First-principles data

We ran BLYP on CHfNTi in I4_1md (in the unit cell of HfZrCN) and found that its electronic DOS in a window of about ±0.2 eV centered on the Fermi energy is 0.358 states/eV per atom.
When tetragonal Ta3B2(110)/fcc Au(111) is calculated with r2SCAN+rVV10, the work of interfacial separation is 4.23 J/m2, the d_min (film–substrate) is 2.72 Å and the contact potential difference Φ(Ta3B2) − Φ(Au) is -0.247 eV.
When CdNp4O12 in P-1 is calculated with r2SCAN, the total spin moment (SOC included) is 3.75 μB per formula unit.
We ran HSE06 on C2NV3 in Immm and found that its lowest optical phonon frequency at Γ (imaginary shown as negative) is -172.3 cm^-1.
When BaY2Si3O10 in P21/m (at 600 K) is calculated with r2SCAN, the phonon thermal conductivity (κph) is 1.9 W m⁻¹ K⁻¹, the lattice contribution to thermal conductivity in the isotopically pure limit is 1.9 W m⁻¹ K⁻¹, the lattice thermal conductivity κL for 100 nm grains is 1.6 W m⁻¹ K⁻¹, the phonon thermal diffusivity Dph is 0.69 mm²/s, the ρc_v is 2.70 MJ/(m³ K) and the heat-capacity-weighted relative anharmonic linewidth (% of phonon frequency) is 3.8.
When Ba2Ni5Sn4 in C2/m is calculated with r2SCAN, the nearest-neighbour spacing d(Ni–Ni) is 2.44 Å, the Ni–Sn nearest-neighbor distance is 2.48 Å and the Ba–Ni nearest-neighbor distance is 3.37 Å.
When F6InRh in R-3 (temp. 300 K) is calculated with r2SCAN, the phonon thermal conductivity along the a axis is 7.2 W m⁻¹ K⁻¹, the lattice thermal conductivity along [010] is 7.2 W m⁻¹ K⁻¹ and the lattice thermal conductivity along [001] is 11 W m⁻¹ K⁻¹.
We ran r2SCAN on CeH6NaOs in F-43m and found that its electron effective mass m* is 33.00 mₑ.
When the (100) face of IrRh3 in I4/mmm (slab thickness = 3.8 Å) is calculated with HSE06, the calculated bandgap energy is 0.00 eV.
When substitutional calcium on the cesium site in CsOH·2H2O in Pca2_1 (4a position with (x, y, z) = (0.15, 0.4, 0.39)) is calculated with r2SCAN with HSE06 band edges (remark: further charges may be stable), the (+/0) thermodynamic transition level above the valence band edge is 4.92 eV and the (+/0) thermodynamic transition level below the conduction band edge is 1.50 eV.
When O29Ta12 in C2/m is calculated with r2SCAN, the stiffness coefficient c46 is 0.4 GPa.
We ran TASK on HgSeTe2Zn2 in P3m1 (in the unit cell of PbZn2SeTe2) (remark: doubtful: so small a gap may close between the k-points) and found that its calculated bandgap energy is 0.06 eV.
When Ga2GeBi in I-42d is calculated with r2SCAN+rVV10, the absorption cross section per unit volume of a small sphere in water from 400 to 700 nm is 13 μm²/μm³ and the absorption cross section per unit volume of a small sphere in water from 700 to 1350 nm is 12 μm²/μm³.
We ran r2SCAN+U+rVV10 on Cl6CrCs2Pb in I4/m and found that its electron effective mass m* is 6.10 mₑ.
When BiKNb2O6 in I-42m is calculated with PBEsol, the volume per atom is 12.7 Å³ per atom.
We ran HSE06 on Cs3La2CeSe6 in C2/m and found that its calculated bandgap energy is 2.89 eV.
When hexagonal V2AlC(0001)/hexagonal PbI2(0001) [4H polytype] is calculated with r2SCAN+rVV10, the d_min (film–substrate) is 2.61 Å and the interface dipole Δ is 0.00505 eV.
We ran r2SCAN+rVV10 on La4SrTe8Y3 in R-3m and found that its unscreened plasma frequency is 4.01 eV, its rms electron group velocity at EF is 5.89 ×10⁵ m/s, its resistivity–mean free path product (ρλ) is 19.3 ×10⁻¹⁶ Ω m², its minimum unscreened plasma frequency is 3.95 eV, its Drude plasma energy (maximum over directions) is 4.12 eV and its ρλ along the most favorable axis is 18.4 ×10⁻¹⁶ Ω m².
When AuGa2Sc4Zn in R-3m is calculated with r2SCAN, the absorption cross section per unit volume of a small sphere in water from 400 to 700 nm is 16 μm²/μm³ and the absorption cross section per unit volume of a small sphere in water from 700 to 1350 nm is 5.6 μm²/μm³.
We ran r2SCAN+U, at the ground state's structure on YAG (Al5O12Y3) in Ia-3d and found that its predicted Ce³⁺ 5d level position below the host CBM is 0.67 eV.
When ScMn6GaGe5 in P-6m2 is calculated with r2SCAN, the magnetic moment is 0.00 μB per atom.
When AsBa2BiIn in P2_1/m is calculated with r2SCAN+rVV10, the electronic density of states at the Fermi level N(EF) is 0.44 per eV per atom.
We ran r2SCAN+U on FeMo3O6 in Iba2 and found that its density is 6.09 g/cc and its formation energy with respect to competing phases is 96 meV atom⁻¹.
When olivine FeLiO4P (lattice parameters and atomic positions from r2SCAN+U) is calculated with HSE06, the calculated bandgap energy is 4.18 eV.